Computed values

compound	symmetry	theory	unit-cell volume [Å³]	number of formula units Z	volume per atom [Å³]
HgCd3STe3	P3m1	MACE-MPA-0 (machine-learned potential)	273.3	1	34.16